Computed values

When Y$_{2}$ZnGa$_{3}$ (space group P3m1) is calculated with DFT (r2SCAN), the mean imaginary dielectric constant ε₂ due to interband transitions at wavelengths of 800 to 2500 nm is 27.

We ran DFT (r2SCAN) on Ce$_{2}$ScB$_{6}$C$_{3}$ (space group P6/mmm) and found that its mean imaginary dielectric constant ε₂ due to interband transitions at wavelengths of 800 to 2500 nm is 24.

We ran DFT (r2SCAN) on LaAlSi2 (space group P-3m1) and found that its mean imaginary dielectric constant ε₂ due to interband transitions at wavelengths of 800 to 2500 nm is 19.

We ran DFT (r2SCAN) on Sr3Ir2C (space group C2/c) and found that its mean imaginary dielectric constant ε₂ due to interband transitions at wavelengths of 800 to 2500 nm is 17.

When Ca$_{2}$LaCu$_{2}$Ge$_{2}$ (space group R-3m) is calculated with r2SCAN+rVV10, the mean imaginary dielectric constant ε₂ due to interband transitions at wavelengths of 800 to 2500 nm is 24.

We ran DFT (r2SCAN) on Ba2Pd6SnB (space group R-3m) and found that its mean imaginary dielectric constant ε₂ due to interband transitions at wavelengths of 800 to 2500 nm is 30.

We ran DFT (r2SCAN) on La$_{3}$Pd$_{3}$Au$_{2}$ (space group P-62m) and found that its mean imaginary dielectric constant ε₂ due to interband transitions at wavelengths of 800 to 2500 nm is 38.

When Y$_{3}$Co$_{2}$Pd (space group P4/mmm) is calculated with DFT (r2SCAN), the mean imaginary dielectric constant ε₂ due to interband transitions at wavelengths of 800 to 2500 nm is 14.

When Ta$_{5}$Al$_{3}$ (space group Cmmm) is calculated with DFT (r2SCAN), the mean imaginary dielectric constant ε₂ due to interband transitions at wavelengths of 800 to 2500 nm is 40.

We ran DFT (r2SCAN) on Sc$_{4}$RhAg$_{3}$ (space group P4/mmm) and found that its mean imaginary dielectric constant ε₂ due to interband transitions at wavelengths of 800 to 2500 nm is 13.

We ran DFT (r2SCAN) on PrAgAl$_{2}$ (space group R-3m) and found that its mean imaginary dielectric constant ε₂ due to interband transitions at wavelengths of 800 to 2500 nm is 34.

We ran DFT (r2SCAN) on ZrCo2Si2 (space group I4/mmm) and found that its mean imaginary dielectric constant ε₂ due to interband transitions at wavelengths of 800 to 2500 nm is 27.

When Ag$_{2}$Au$_{4}$Zn (space group Cmmm) is calculated with DFT (r2SCAN), the mean imaginary dielectric constant ε₂ due to interband transitions at wavelengths of 800 to 2500 nm is 30.

We ran DFT (r2SCAN) on HfTaCu (space group P4/nmm) and found that its mean imaginary dielectric constant ε₂ due to interband transitions at wavelengths of 800 to 2500 nm is 26.

When MgAg$_{6}$Au$_{5}$ (space group C2/m) is calculated with DFT (r2SCAN), the mean imaginary dielectric constant ε₂ due to interband transitions at wavelengths of 800 to 2500 nm is 26.

We ran r2SCAN+rVV10 on NiCo2Se6 (space group C2/m) and found that its mean imaginary dielectric constant ε₂ due to interband transitions at wavelengths of 800 to 2500 nm is 23.